Computed values

DFT (r2SCAN) predicts that the (10-10) surface of wurtzite CdO (P63mc) (9.4 Å film) has a surface formation energy of 0.90 J/m2. As measured, CdO (Fm-3m) has a mean surface energy of 0.5 J/m² (rough surface enthalpy from heat of dissolution of powder, heat of solution calorimetry).
DFT (r2SCAN) predicts that TiCa2O4 (210) (Fd-3m, no. 227) has a surface formation energy of 1.10 J/m2.
DFT (r2SCAN) gives Pd2CaBa2 (100) (P4/mbm, no. 127) (another cut) a surface formation energy of 0.49 J/m2.
DFT (r2SCAN) predicts that Th2CN (001) (I41/amd, no. 141) has a surface formation energy of 1.02 J/m2.